We ran PBEsol on Al8N5P3 (space group P3m1) and found that its conventional cell volume (16 atoms) is 217.9 Å³.

We ran r2SCAN+U on MnV2O7 (space group C2) and found that its conventional cell volume (20 atoms) is 248.6 Å³.

When Ba2Pt2RhAuB4 (space group C222) is calculated with r2SCAN, the conventional cell volume (20 atoms) is 359.4 Å³.

We ran PBEsol on TaTi2N3 (space group Amm2) and found that its conventional cell volume (Z = 2) is 119.1 Å³.

We ran MACE-MPA-0 (machine-learned potential) on TiVO4 (space group P21/c) and found that its conventional cell volume (12 atoms) is 126.7 Å³.

When MAX-phase Nb2GaC is calculated with PBEsol, the conventional cell volume (8 atoms) is 113.4 Å³.

When SnPbSe2 (space group P4/mmm) is calculated with PET-MAD-S 1.6 (machine-learned potential), the conventional cell volume is 114.2 Å³ and the number of atoms in the cell is 4.

We ran r2SCAN on CsCaHfF7 (space group Cmcm) and found that its conventional cell volume is 672.8 Å³ and its number of atoms in the cell is 40.